compound, space group, system, functional, remark, result
monoclinic hafnium oxide, P21/c, defect pair of a silicon dopant on a hafnium site and a hafnium vacancy defect, DFT-r2SCAN, Si_Hf–v_Hf(-4) may not be converged; Si_Hf–v_Hf can rearrange into a lower defect; v_Hf(-4) may not be converged, binding energy (positive if they attract) (Si_Hf(0) + v_Hf(-4) → Si_Hf–v_Hf(-4)) 2.26 eV
alpha-alumina, -, defect pair of a silicon dopant on an aluminum site and a zirconium dopant on an aluminum site, PBE0, some electrons of Si_Al–Zr_Al(-4) may be the host's own; some electrons of Si_Al(-3) may be the host's own, binding energy (positive if they attract) (Si_Al(-3) + Zr_Al(-1) → Si_Al–Zr_Al(-4)) 1.92 eV